Computed values

| compound | symmetry | theory | remark | result |
|---|---|---|---|---|
| W-B-Ti glass (40 at.% B and 10 at.% Ti, balance W) | - | r2SCAN meta-GGA | a learned potential made the glass | density 13.8 g/cm³ |
| Cr3RuAl4 | P4/mmm, No. 123 | r2SCAN meta-GGA | - | density 5.411 g/cm³; mean distance to the nearest neighbour 2.602 Å; lattice constant a 3.046 Å; lattice constant c 12.07 Å; mean distance from the Ru site to its 8 nearest neighbours 2.556 Å |